{"formula": "double perovskite Cs₂AgAuCl₆", "sg": "I4/mmm", "case": "Va(Cl)×, site 8h at 0.27 0.27 0, Cl-rich", "xc": "r2SCAN+rVV10", "formation energy before geometry optimization [eV]": 2.18, "net moment change [Bohr magnetons]": 1}
{"formula": "Mo6Co6C", "sg": "Fd-3m", "case": "neutral C vacancy, C-rich", "xc": "r²SCAN", "formation energy before geometry optimization [eV]": 2.43, "net moment change [Bohr magnetons]": 0.9}
{"formula": "anti-CdI2-type Ti2O", "sg": "P-3m1", "case": "neutral Ti vacancy, Ti-rich", "xc": "r²SCAN", "formation energy before geometry optimization [eV]": 3.32, "net moment change [Bohr magnetons]": 0.0}
{"formula": "tetragonal BaNiS₂", "sg": "P4/nmm", "case": "Va(Ni)×, Ni-rich", "xc": "r²SCAN", "formation energy before geometry optimization [eV]": 1.57, "net moment change [Bohr magnetons]": 1.2}
{"formula": "Pt5Al3", "sg": "Pbam", "case": "neutral Al vacancy, site 4h at 0.18 0.86 0.5, Al-rich", "xc": "r²SCAN", "formation energy before geometry optimization [eV]": 2.24, "net moment change [Bohr magnetons]": 0.0}
{"formula": "hexagonal BaHfSi₃O₉", "sg": "P6̄c2", "case": "Va(Ba)×, Ba-rich", "xc": "r²SCAN", "formation energy before geometry optimization [eV]": 12.31}
{"formula": "hexagonal Nb₃AlC₂", "sg": "P6₃/mmc", "case": "Va(C)×, C-rich", "xc": "r²SCAN", "formation energy before geometry optimization [eV]": 1.64, "net moment change [Bohr magnetons]": 0.0}
{"formula": "monoclinic distrontium silicate", "case": "Va(O)×, site 4e at 0.29 0.0 0.57, O-rich", "xc": "r²SCAN", "formation energy before geometry optimization [eV]": 6.30, "net moment change [Bohr magnetons]": 0.0}
{"formula": "tetragonal NbPd₉Cu₂", "sg": "P4/mmm", "case": "Va(Nb)×, Nb-rich", "xc": "r²SCAN", "formation energy before geometry optimization [eV]": 2.85, "net moment change [Bohr magnetons]": 0.0}
{"formula": "cubic SrBi₃", "sg": "Pm3̄m", "case": "Va(Sr)×, Sr-rich", "xc": "r2SCAN+rVV10", "formation energy before geometry optimization [eV]": 3.10}
{"formula": "hexagonal La₅Si₃O₁₃", "sg": "P6₃/m", "case": "Va(O)×, site 6h at 0.53 0.12 0.25, O-rich", "xc": "r²SCAN", "remark": "Another defect let the crystal relax to a form that is 13 meV per atom lower, so the crystal is unstable at 0 K", "formation energy before geometry optimization [eV]": 6.22}
{"formula": "cubic LaCuO₃", "case": "Va(Cu)×, Cu-rich", "xc": "r²SCAN", "remark": "Another defect let the crystal relax to a form that is 16 meV per atom lower, so the crystal is unstable at 0 K, and these numbers are for the undistorted form", "formation energy before geometry optimization [eV]": 4.67}
{"formula": "monoclinic Sn₄O(PO₄)₂", "sg": "P2₁/c", "case": "Va(O)×, site 4e at 0.46 0.63 0.06, O-rich", "xc": "r²SCAN", "formation energy before geometry optimization [eV]": 4.95, "net moment change [Bohr magnetons]": 0.0}
{"formula": "tetragonal Sc₂Fe₃Si₅", "sg": "P4/mnc", "case": "Va(Si)×, site 8g at 0.18 0.68 0.25, Si-rich", "xc": "r²SCAN", "formation energy before geometry optimization [eV]": 2.08}
{"formula": "KLiSe", "sg": "P4/nmm", "case": "neutral Li vacancy, Li-rich", "xc": "r²SCAN", "formation energy before geometry optimization [eV]": 3.47}
{"formula": "hcp zirconium", "case": "Va(Zr)×, Zr-rich", "xc": "r²SCAN", "formation energy before geometry optimization [eV]": 2.37, "net moment change [Bohr magnetons]": 0.0}